DFT results

Calculations on MgHfZr4N6 [R-3m] with r2SCAN yield a total spin moment of 0.00 μB per formula unit. Calculations on Ra3Si6O9N4 [P3] with r2SCAN yield a total spin moment of 0.00 μB per formula unit. With r2SCAN, we obtain for Sc2Ir6C [Fm-3m] a total spin moment of 0.00 μB per formula unit. Calculations on ThPu4H10 [I4/mmm] with r2SCAN yield a total spin moment of 0.00 μB per formula unit. With r2SCAN, we obtain for CdMnPtO6 [P-31c] a total spin moment of 1.00 μB per formula unit. With r2SCAN, we obtain for Cu3Ag [P4/nmm] a total spin moment of 0.00 μB per formula unit. Calculations on EuPb2As2 [P-3m1] with r2SCAN+rVV10 (remark: the magnetic order is undecided) yield a total spin moment of 6.97 μB per formula unit. With r2SCAN, we obtain for Fe2RhPd5 [Pbam] a total spin moment of 9.63 μB per formula unit. With r2SCAN+rVV10, we obtain for Ca3Mg5Cu2P6 [P3m1] a total spin moment of 0.00 μB per formula unit. With r2SCAN+rVV10, we obtain for PuSI [Pmmn] a total spin moment of 5.00 μB per formula unit. With r2SCAN+rVV10, we obtain for Na5PS4Br2 [Amm2] a total spin moment of 0.00 μB per formula unit. Calculations on SrMg2Bi2 [P-3m1] with r2SCAN yield a total spin moment of 0.00 μB per formula unit. Calculations on Ac2O2(O2) [C2/m] with r2SCAN yield a total spin moment of 0.00 μB per formula unit. Calculations on manganese(II) telluride [F-43m] with r2SCAN yield a total spin moment of 0.00 μB per formula unit. With HSE06, we obtain for manganese gallium nitride [Pm-3m] a total spin moment of 9.66 μB per formula unit. With LDA, we obtain for ScCo [Pm-3m] a total spin moment of 0.00 μB per formula unit. With r2SCAN, we obtain for CrFeCo4Al2 [R-3m] a total spin moment of 8.06 μB per formula unit. With r2SCAN+U, we obtain for MgCoFe4O8 [R3m] a total spin moment of 7.0 μB per formula unit. Calculations on Cr7C3 [Pnma] with vdW-DF3-opt2 yield a total spin moment of 0.00 μB per formula unit. With r2SCAN+D4, we obtain for Hf2Te [P-3m1] a total spin moment of 0.00 μB per formula unit. With PBE, we obtain for NbWB2 [Amm2] a total spin moment of 0.00 μB per formula unit. Calculations on TiFeAl2 [I4/mmm] with r2SCAN yield a total spin moment of 0.00 μB per formula unit. With r2SCAN, we obtain for Ag2PbCu2Pd2O8 [Fmmm] (remark: the magnetic order is undecided) a total spin moment of 0.82 μB per formula unit. With r2SCAN+U, we obtain for MgNiZrO4 [P4/nmm] a total spin moment of 0.00 μB per formula unit. With PBE, we obtain for Ti2VSe3Te3 [P3m1] (remark: another spin order may be lower) a total spin moment of 1.09 μB per formula unit. Calculations on InZr2Te4 [C2/m] with r2SCAN yield a total spin moment of 0.00 μB per formula unit. Calculations on NaScTe2 [I41/amd] with r2SCAN yield a total spin moment of 0.00 μB per formula unit. Calculations on Cs2Lu2Sn3O10 [Cmcm] with r2SCAN yield a total spin moment of 0.00 μB per formula unit. With r2SCAN+U, we obtain for AcMnAsO6 [P312] a total spin moment of 0.00 μB per formula unit. Calculations on Gd2Li2In [P4/mbm] with HSE12s (remark: another spin order may be lower) yield a total spin moment of 16.50 μB per formula unit. Calculations on Ti2MnAl [F-43m] with r2SCAN yield a total spin moment of 0.00 μB per formula unit. With r2SCAN, we obtain for Ba3Sr2La10Al6Mo4O35 [Immm] a total spin moment of 0.00 μB per formula unit.